Calculated properties

We ran r2SCAN meta-GGA on barium platinum indium oxide (Ba3Pt2InO9) (P6_3/mmc) and found that its ω_p is 0.86 eV, its rms Fermi velocity ⟨v_F²⟩^(1/2) is 0.85 ×10⁵ m/s, its ρλ is 62.4 ×10⁻¹⁶ Ω m², its ω_p,min is 0.64 eV, its maximum plasma frequency is 1.17 eV and its ρ × λ (best axis) is 37.8 ×10⁻¹⁶ Ω m².
When SrAuZn (Pnma) is calculated with r2SCAN meta-GGA, the ω_p is 4.53 eV, the rms Fermi velocity ⟨v_F²⟩^(1/2) is 5.83 ×10⁵ m/s, the ρλ is 15.1 ×10⁻¹⁶ Ω m², the ω_p,min is 3.34 eV, the maximum plasma frequency is 5.45 eV and the ρ × λ (best axis) is 11.2 ×10⁻¹⁶ Ω m².
When intermetallic MgHfPt4Zn2 (P4/mmm) is calculated with r2SCAN meta-GGA, the ω_p is 5.83 eV, the rms Fermi velocity ⟨v_F²⟩^(1/2) is 8.58 ×10⁵ m/s, the ρλ is 12.7 ×10⁻¹⁶ Ω m², the ω_p,min is 2.92 eV, the maximum plasma frequency is 6.84 eV and the ρ × λ (best axis) is 9.45 ×10⁻¹⁶ Ω m².
When intermetallic Sr13Mg2 (P-1) is calculated with r2SCAN meta-GGA, the ω_p is 1.27 eV, the rms Fermi velocity ⟨v_F²⟩^(1/2) is 1.94 ×10⁵ m/s, the ρλ is 67.5 ×10⁻¹⁶ Ω m², the ω_p,min is 1.11 eV, the maximum plasma frequency is 1.46 eV and the ρ × λ (best axis) is 54.1 ×10⁻¹⁶ Ω m².
When intermetallic Li4Ag4Au (I4/mmm) is calculated with r2SCAN meta-GGA, the ω_p is 5.06 eV, the rms Fermi velocity ⟨v_F²⟩^(1/2) is 8.36 ×10⁵ m/s, the ρλ is 17.1 ×10⁻¹⁶ Ω m², the ω_p,min is 4.76 eV, the maximum plasma frequency is 5.61 eV and the ρ × λ (best axis) is 14.4 ×10⁻¹⁶ Ω m².
We ran r2SCAN meta-GGA on intermetallic Cu2Au3Zn4 (C2/m) and found that its ω_p is 7.81 eV, its rms Fermi velocity ⟨v_F²⟩^(1/2) is 11.1 ×10⁵ m/s, its ρλ is 9.32 ×10⁻¹⁶ Ω m², its ω_p,min is 7.49 eV, its maximum plasma frequency is 8.34 eV and its ρ × λ (best axis) is 8.29 ×10⁻¹⁶ Ω m².
We ran r2SCAN meta-GGA on Zr4SiC2Sb (P-6m2) and found that its ω_p is 4.56 eV, its rms Fermi velocity ⟨v_F²⟩^(1/2) is 5.49 ×10⁵ m/s, its ρλ is 13.4 ×10⁻¹⁶ Ω m², its ω_p,min is 3.32 eV, its maximum plasma frequency is 5.07 eV and its ρ × λ (best axis) is 11.1 ×10⁻¹⁶ Ω m².
When intermetallic Nb2PdGa (P4/mmm) is calculated with r2SCAN meta-GGA, the ω_p is 5.85 eV, the rms Fermi velocity ⟨v_F²⟩^(1/2) is 5.83 ×10⁵ m/s, the ρλ is 9.23 ×10⁻¹⁶ Ω m², the ω_p,min is 4.80 eV, the maximum plasma frequency is 6.31 eV and the ρ × λ (best axis) is 7.95 ×10⁻¹⁶ Ω m².